1. TaW2 (Fd-3m): PBEsol electronic density of states near the Fermi level (within about 0.2 eV) 0.921 states/eV per atom, shear modulus (VRH average) 87.78 GPa, Young's modulus E in the Hill approximation 237.8 GPa, C11 361.7 GPa, C12 228.3 GPa, C44 105.5 GPa
2. monoclinic Ba2Bi4In2La (C2/m): r²SCAN+rVV10 400–700 nm absorption cross section per volume of a sphere in water in the small-particle limit 11 μm²/μm³, 700–1350 nm absorption cross section per volume of a sphere in water in the small-particle limit 4.8 μm²/μm³
3. orthorhombic As2CaNa2Zn (Pmc2_1): r²SCAN + SOC valence-band split-off energy 0.25 eV, hole-band spin splitting 17 meV, linear-in-k valence-band spin-splitting parameter 0.56 eV Å, SOC-induced conduction-band spin splitting 0.00 meV
4. tetragonal ordered Mg0.5Zn1.5Hf (P4/mmm): r2SCAN avg. Bader vol. (Mg) 6.3 Å³, avg. Bader vol. (Hf) 16.8 Å³, avg. Bader vol. (Zn) 21.7 Å³
5. monoclinic Ag2As3La2 (C2/m): r2SCAN avg. Bader charge (La) 1.64 e, avg. Bader charge (Ag) 0.00 e, avg. Bader charge (As) -1.09 e
6. monoclinic C12H12Br4O2 (C2/c): r²SCAN+rVV10 energy above the convex hull 233 meV atom⁻¹, cohesive energy of the solid 4.53 eV per atom, mass density 2.38 g/cm³
7. tetragonal InMg4Y5 (P4/mmm): r2SCAN formation energy per atom -0.23 eV per atom
8. orthorhombic AsCo2SiY (Fmm2): r2SCAN calculated electronic band gap 0.00 eV
9. monoclinic C2N4O4Te3 (C2/c): HSE06+D3 calculated electronic band gap 1.30 eV
10. tetragonal AuLa2Rh4Sb3 (P-4m2): r2SCAN plasma energy ħω_p 3.08 eV, rms band velocity at the Fermi level 4.26 ×10⁵ m/s, resistivity–mean free path product (ρλ) 24.0 ×10⁻¹⁶ Ω m², ħω_p,min 2.15 eV, ωp,max 3.45 eV, electrical resistivity times electron mean free path (ρ·λ) for transport along the best axis 18.6 ×10⁻¹⁶ Ω m²
11. hexagonal B3Mn4N (P-6m2), double counting: fixed, bands: pbesol, kelvin: 600: PBEsol+DMFT at 600 K with a fixed double counting, paramagnetic band gap of the paramagnetic state from DMFT 0.0 eV, effective mass enhancement from dynamical mean-field theory 1.38, γ_DMFT per f.u. 16.4 mJ/(mol K²), DMFT persistent local moment 0.26 Bohr magnetons, largest DMFT instantaneous local moment m_inst along the spin quantisation axis 1.91 Bohr magnetons
12. orthorhombic GeNi6Si3Ti (Amm2): MACE-MPA-0 (machine-learned potential) B0 165 GPa
13. tetragonal zirconium silicon sulfide (P4/nmm), (001) facet, slab: large: the study of adsorption in HSE06+D4 (starting from r²SCAN's structures) ΔE_N* (HSE06+D4) 1.59 eV
14. rhombohedral AuBrO2Sr2 (R-3m): PBEsol lowest zone-centre optic mode frequency (negative when imaginary) 52.95 cm⁻¹, mean electronic dielectric constant ε∞ 4.006, static refractive index n(0) averaged over directions 2.002, birefringence (ne − no) -0.006
15. rhombohedral In2Te6Zn3 (R3), at T = 600 K: r²SCAN+rVV10 a-axis lattice thermal conductivity of a single 100 nm grain 1.1 W/m-K, b-axis κph within one 100 nm crystallite 1.1 W/m-K, lattice thermal conductivity κL of an individual 100 nm crystallite along the c axis 0.95 W/m-K
16. rhombohedral Ag2NiO2 (R-3m): r²SCAN+U mean on-site force constant Φii of Ag 87 N/m, mean on-site force constant Φii of Ni 261 N/m, mean on-site force constant Φii of O 100 N/m